Computed values

When Ni2ZnAl2 (P4/mbm, #127) is calculated with r²SCAN, the average QTAIM atomic volume of Ni is 18.4 Å³, the average QTAIM atomic volume of Zn is 13.9 Å³ and the average QTAIM atomic volume of Al is 6.4 Å³. When Ir4Zn5Ga (C2/m, #12) is calculated with r²SCAN, the average QTAIM atomic volume of Ir is 18.4 Å³, the average QTAIM atomic volume of Zn is 10.5 Å³ and the average QTAIM atomic volume of Ga is 10.5 Å³. We ran r²SCAN on Sr5CrN5 (C2/m) and found that its average QTAIM atomic volume of Sr is 22.2 Å³, its average QTAIM atomic volume of Cr is 7.6 Å³ and its average QTAIM atomic volume of N is 19.7 Å³. When ScZr2Ru (Imm2, #44) is calculated with r²SCAN, the average QTAIM atomic volume of Sc is 12.5 Å³, the average QTAIM atomic volume of Zr is 19.9 Å³ and the average QTAIM atomic volume of Ru is 28.5 Å³. When Na2(HPO3F)2·5H2O (C2/c, #15) is calculated with r²SCAN+rVV10, the average QTAIM atomic volume of Na is 8.2 Å³, the average QTAIM atomic volume of H is 1.8 Å³, the average QTAIM atomic volume of P is 2.9 Å³, the average QTAIM atomic volume of O is 18.6 Å³ and the average QTAIM atomic volume of F is 16.8 Å³. When Tl2ThSe3 (C2/m, #12) is calculated with r²SCAN+rVV10, the average QTAIM atomic volume of Tl is 31.5 Å³, the average QTAIM atomic volume of Th is 22.5 Å³ and the average QTAIM atomic volume of Se is 34.4 Å³. We ran r²SCAN on La2MoMnSi2C (Cm, #8) and found that its average QTAIM atomic volume of La is 22.0 Å³, its average QTAIM atomic volume of Mo is 17.6 Å³, its average QTAIM atomic volume of Mn is 13.8 Å³, its average QTAIM atomic volume of Si is 23.8 Å³ and its average QTAIM atomic volume of C is 15.1 Å³. When Sr4CuFe3O12 (Im-3m, #229) is calculated with r²SCAN+U, the average QTAIM atomic volume of Sr is 15.1 Å³, the average QTAIM atomic volume of Cu is 7.6 Å³, the average QTAIM atomic volume of Fe is 6.5 Å³ and the average QTAIM atomic volume of O is 11.7 Å³. We ran r²SCAN on Ta2V4Si3C3 (C2/c, #15) and found that its average QTAIM atomic volume of Ta is 12.6 Å³, its average QTAIM atomic volume of V is 8.8 Å³, its average QTAIM atomic volume of Si is 17.0 Å³ and its average QTAIM atomic volume of C is 10.6 Å³. When CsYP2Se7 (C2, #5) is calculated with r²SCAN+rVV10, the average QTAIM atomic volume of Cs is 39.9 Å³, the average QTAIM atomic volume of Y is 15.6 Å³, the average QTAIM atomic volume of P is 14.9 Å³ and the average QTAIM atomic volume of Se is 35.4 Å³. When CuCoBrCl3 (P1, #1) is calculated with r²SCAN+U+rVV10, the average QTAIM atomic volume of Cu is 13.1 Å³, the average QTAIM atomic volume of Co is 12.3 Å³, the average QTAIM atomic volume of Br is 34.5 Å³ and the average QTAIM atomic volume of Cl is 29.6 Å³. When Na3NbF8 (C2/c, #15) is calculated with r²SCAN, the average QTAIM atomic volume of Na is 8.2 Å³, the average QTAIM atomic volume of Nb is 8.1 Å³ and the average QTAIM atomic volume of F is 14.2 Å³. We ran r²SCAN on Sc7Zr2 (Cmcm, #63) and found that its average QTAIM atomic volume of Sc is 17.9 Å³ and its average QTAIM atomic volume of Zr is 45.6 Å³. When Li2CdPuCl8 (P2/m, #10) is calculated with r²SCAN+U, the average QTAIM atomic volume of Li is 4.0 Å³, the average QTAIM atomic volume of Cd is 16.2 Å³, the average QTAIM atomic volume of Pu is 18.0 Å³ and the average QTAIM atomic volume of Cl is 31.9 Å³. We ran r²SCAN+rVV10 on Sn3Sb2Se (P21/c, #14) and found that its average QTAIM atomic volume of Sn is 24.9 Å³, its average QTAIM atomic volume of Sb is 31.6 Å³ and its average QTAIM atomic volume of Se is 29.8 Å³. We ran r²SCAN on FeRh2Zn (Fm-3m, #225) and found that its average QTAIM atomic volume of Fe is 10.1 Å³, its average QTAIM atomic volume of Rh is 16.2 Å³ and its average QTAIM atomic volume of Zn is 10.4 Å³. We ran r²SCAN+U+rVV10 on Ti2I3Br3 (Pm, #6) and found that its average QTAIM atomic volume of Ti is 10.6 Å³, its average QTAIM atomic volume of I is 45.0 Å³ and its average QTAIM atomic volume of Br is 36.7 Å³. We ran r²SCAN on Gd5O4(TeO3)2I3 (C2/m, #12) and found that its average QTAIM atomic volume of Gd is 15.2 Å³, its average QTAIM atomic volume of Te is 19.5 Å³, its average QTAIM atomic volume of I is 43.4 Å³ and its average QTAIM atomic volume of O is 14.0 Å³. We ran r²SCAN+rVV10 on Pb2As3O6Cl (Pnma, #62) and found that its average QTAIM atomic volume of Pb is 22.7 Å³, its average QTAIM atomic volume of As is 17.1 Å³, its average QTAIM atomic volume of O is 14.1 Å³ and its average QTAIM atomic volume of Cl is 28.8 Å³. We ran r²SCAN on V3Zn2N (P4132) and found that its average QTAIM atomic volume of V is 10.4 Å³, its average QTAIM atomic volume of Zn is 14.2 Å³ and its average QTAIM atomic volume of N is 9.9 Å³. We ran r²SCAN on La3Pd8Ag (R3m, #160) and found that its average QTAIM atomic volume of La is 20.5 Å³, its average QTAIM atomic volume of Pd is 18.7 Å³ and its average QTAIM atomic volume of Ag is 20.3 Å³. We ran r²SCAN+rVV10 on La4BiSb2Se (P2/m, #10) and found that its average QTAIM atomic volume of La is 24.5 Å³, its average QTAIM atomic volume of Bi is 45.1 Å³, its average QTAIM atomic volume of Sb is 44.1 Å³ and its average QTAIM atomic volume of Se is 37.1 Å³. We ran r²SCAN on ZrP2O7 (Pnnm, #58) and found that its average QTAIM atomic volume of Zr is 10.0 Å³, its average QTAIM atomic volume of P is 2.7 Å³ and its average QTAIM atomic volume of O is 17.5 Å³. When C10H14O5 (P-1, #2) is calculated with r²SCAN+rVV10, the average QTAIM atomic volume of C is 8.2 Å³, the average QTAIM atomic volume of H is 5.8 Å³ and the average QTAIM atomic volume of O is 16.0 Å³.